Q: What does r2SCAN+U give for Ni₂In₂O₅ (C2/m, no. 12)?
A: The volume of the unit cell (Z = 2) is 209.2 Å³ and the volume per atom is 11.62 Å³.

Task: estimate the r2SCAN result for TiNb₂C₂ (R-3m, no. 166).
Answer: volume of the unit cell (hexagonal axes, 15 atoms) 187.9 Å³ and volume per atom 12.53 Å³

Task: estimate the PBEsol+D3(BJ) result for cubic lithium sulphide.
Answer: volume of the unit cell (Z = 4) 174.7 Å³ and volume per atom 14.56 Å³

Q: What does rVV10 give for CrPS₃Te (C2/m, no. 12)?
A: The volume of the unit cell (24 atoms) is 566.8 Å³ and the volume per atom is 23.61 Å³.

Q: What does SevenNet-l3i5+D3(BJ) (machine-learned potential) give for alpha-cristobalite silicon dioxide (P4₁2₁2, no. 92)?
A: The volume of the unit cell (Z = 4) is 167.5 Å³.

Task: estimate the PBE0 result for LaTlOSe₂ (Aem2, no. 39).
Answer: volume of the unit cell 473.5 Å³, number of formula units Z 4 and volume per atom 23.68 Å³

Task: estimate the r2SCAN result for PrAgOSe (P4/nmm, no. 129).
Answer: volume of the unit cell (8 atoms) 158.4 Å³ and volume per atom 19.80 Å³

Task: estimate the PBEsol result for Ba₂Rh₂Si₃Ge₃ (C2, no. 5).
Answer: volume of the unit cell 394.5 Å³ and number of formula units Z 2